First-principles data

crystal; space group; method; result
PdCu7; No. 225; r²SCAN; "orbital-resolved DOS at E_F for Pd 4d (eV⁻¹ per Pd atom) 0.17; orbital-resolved DOS at E_F for Cu 3d (eV⁻¹ per Cu atom) 0.093"
Th2RuB10; No. 55; r²SCAN; volume 10.6 Å³ per atom